[PBEsol+DMFT] Hf3NbC4 in P4/mmm: electronic heat capacity coefficient γ = 4.024 mJ/(mol K²)